First-principles data

| Compound | Symmetry | Case | Method | Remark | Result |
|---|---|---|---|---|---|
| NbIr on α-Ga2O3(0001) | - | - | r2SCAN | - | interfacial energy 0.86 J m⁻² |
| SrLaAsSe | R3m | Se 3d5/2 core level | HSE06 | - | BE relative to the VBM 52.57 eV |
| GdSi/Si(001), with Sb segregated at the interface | - | - | r2SCAN | - | interfacial energy 0.80 J m⁻² |
| C30H30N2O16Tm2 | P-1 | - | r2SCAN+rVV10 | - | electron effective mass along an axis tilted 5 degrees from [111̄] 24 m₀ |
| wurtzite beryllium monoxide | - | B–Li complex (B_Be–Li_Be) | r2SCAN | some electrons of B_Be–Li_Be(-4) may be the host's own; B_Be–Li_Be(-4) may not be converged | E(4-/2-) - E_VBM 8.22 eV |
| Cu₇V | Fm3̄m, #225 | - | PBEsol | - | enthalpy of formation 0.15 eV atom⁻¹ |
| Cu₃Te₂ | P4̄2₁m, #113 | - | r2SCAN | - | reflectance at a wavelength of 450 nm 31 %; reflectance at a wavelength of 550 nm 25 %; reflectance at a wavelength of 633 nm 22 %; reflectance at a wavelength of 650 nm 22 % |
| Sn₂(PO₄)Cl (stannous chlorophosphate) | Ama2, #40 | hole carriers | HSE06 with spin–orbit coupling | - | peak τ-scaled power factor σS²/τ at room temperature 9.3 ×10¹⁰ W/(m K² s); peak τ-scaled power factor σS²/τ at 600 K 26 ×10¹⁰ W/(m K² s); peak τ-scaled power factor σS²/τ at 900 K 41 ×10¹⁰ W/(m K² s) |
| MoOsTa₂ | Fm3̄m, #225 | - | r2SCAN | - | density 16.60 g/cm3; energy relative to competing phases -85 meV/atom; cohesion energy 7.87 eV atom⁻¹; Fermi-level density of states 0.25 per eV per atom |
| LaPd₄Sn₂(101) surface | I4/mcm, #140 | 5.8-Å-thick slab | PBEsol | - | density of states N(E) averaged over approximately EF ± 0.2 eV 0.687 states/eV per atom |
| D03 Ta₃W(110) surface | Fm3̄m, #225 | top layer Ta₃W, then Ta₃W | r2SCAN | - | average surface stress (fxx + fyy)/2 (positive in tension) 3.4 N/m |
| La2FeRhSi2 | P-4m2 | - | r2SCAN | - | electric field gradient Vzz at Rh 0.94 ×10²¹ V/m²; ηQ(Rh) 0.00; electric field gradient Vzz at Si 0.42 ×10²¹ V/m²; ηQ(Si) 0.51 |
| BaCuIn₂ | Cmcm, #63 | - | r2SCAN | - | width of the energy range where the principal components of Re ε differ in sign 0.00 eV; average interband dielectric loss factor ε″ over the 800–2500 nm band 22 |
| GeRuSiY | P2₁/m, #11 | - | r2SCAN | - | elastic constant C46 -4.5 GPa |
| cubic HfO₂(110)/cubic NbRuSb(110) heterostructure | - | - | r2SCAN+rVV10 with HSE06 band edges | - | valence band offset (film relative to the substrate) -3.30 eV; conduction band offset (film relative to the substrate) 1.13 eV |
| CaO₆RuSrY(010) surface | Pc, #7 | top layer O, then O and Sr | r2SCAN | - | energy of filled surface states above the top of the valence band 0.21 eV; average surface stress (fxx + fyy)/2 (positive in tension) 0.5 N/m |